Experimentally, BAs (zincblende, F-43m) at ambient pressure has a refractive index of 3.04 (at 908 nm). wurtzite boron arsenide (under an applied pressure of 4 GPa) was studied in DFT-PBEsol, where its orientationally averaged refractive index in the long-wavelength limit equals 3.103 and its birefringence (ne − no) equals 0.097.

Within DFT-PBEsol, Na2Be2PAs in P-6m2 is found to have an orientationally averaged refractive index in the long-wavelength limit of 2.818.